Computed values

When LaPt2Zn (R-3m) is calculated with r²SCAN, the DOS at E_F with SOC is 0.33 per eV per atom and the atomisation energy per atom including spin-orbit effects is 4.86 eV atom⁻¹. We ran r²SCAN on Y3Mg3AuZn2 (P-62m) and found that its DOS at E_F with SOC is 0.82 per eV per atom. When MnPdPtZn (I-4m2) is calculated with r²SCAN, the DOS at E_F with SOC is 0.16 per eV per atom. We ran r²SCAN on MnPd2Pt8 (C2/m) and found that its DOS at E_F with SOC is 1.13 per eV per atom.